formula; space group; method; CIE 1976 lightness; a* value; CIE 1976 b* coordinate; CIE 1976 a,b chroma
LiZn13; Fm-3c; r2SCAN meta-GGA; 87; 1; -2; 2
hexagonal Y5Te3; P63/mcm; r²SCAN+rVV10; 75; 1; 9; 9
orthorhombic Sr2RhSi; Amm2; r2SCAN meta-GGA; 76; 2; -3; 3
monoclinic Hg2GaBr; P21/m; r²SCAN+rVV10; 78; -5; 3; 6
orthorhombic Ca3Ga4; Immm; r2SCAN meta-GGA; 78; -2; 9; 9
tetragonal La2Ni4AgSn3; P-4m2; r2SCAN meta-GGA; 75; 5; 5; 7
orthorhombic rubidium monophosphide (RbP); Pnma; r²SCAN+rVV10; 51; 8; 13; 15
Ba3Ir4Sn4; I-43m; r2SCAN meta-GGA; 72; 4; 0.00; 4
tetragonal VRu5Ga4; P4/mmm; r2SCAN meta-GGA; 76; 1; -3; 4
tetragonal MgHf2Rh2; P4/mbm; r2SCAN meta-GGA; 72; -3; -3; 4
Sr4Mg3Zn; P4/mmm; r2SCAN meta-GGA; 82; -3; 1; 3
triclinic C20H20F6PS12; P1; r²SCAN+rVV10; 42; -2; -5; 5
cubic Sc3GaC; Pm-3m; r2SCAN meta-GGA; 74; 1; -9; 9
tetragonal CaMnCoC2; I-4m2; r2SCAN meta-GGA; 68; 0.00; 0.00; 1
monoclinic Au3Zn5; C2/m; r2SCAN meta-GGA; 90; -1; 0.00; 1
Zr2NbRu3; Cmmm; r2SCAN meta-GGA; 78; 1; -1; 1